Nb3VSe10 [Pm] by r2SCAN+D3(BJ) -> unit cell volume 357.9 Å³, number of atoms in the cell 14, volume per atom 25.57 Å³
Pt2CuZn [Cmmm] by HSE12s -> unit cell volume (8 atoms) 111.3 Å³
defect chalcopyrite ZnGa2Te4 [I-4] by PET-OMAD-S+D3(BJ) (machine-learned potential) -> unit cell volume (14 atoms) 392.2 Å³
RbCsZn2As2 [P-3m1] by PET-MAD-S 1.6 (machine-learned potential) -> unit cell volume (6 atoms) 177.0 Å³, volume per atom 29.50 Å³
SrIr2O6 [P-31m] by DFT (r2SCAN) -> unit cell volume 126.8 Å³, number of formula units Z 1
HgZn(SeCN)4 [I-4] by DFT (r2SCAN) -> unit cell volume 623.0 Å³, number of formula units Z 2, volume per atom 22.25 Å³
FeS [Pnma] by DFT (PBE) -> unit cell volume 95.78 Å³, number of atoms in the cell 8, volume per atom 11.97 Å³
wurtzite-stannite Cu2ZnGeS4 [Pmn21] by DFT (r2SCAN) -> unit cell volume 296.5 Å³, number of formula units Z 2
Na3Pb2 [Cmmm] by DFT-LDA -> unit cell volume 285.6 Å³, number of atoms in the cell 10
bcc Ca by PET-MAD-S 1.6 (machine-learned potential) -> unit cell volume 85.59 Å³, number of atoms in the cell 2
MgSnO2 [Imma] by HSE06+D3 -> unit cell volume (Z = 4) 262.5 Å³
RuRh3 [Cmmm] by TPSS -> unit cell volume (Z = 2) 110.1 Å³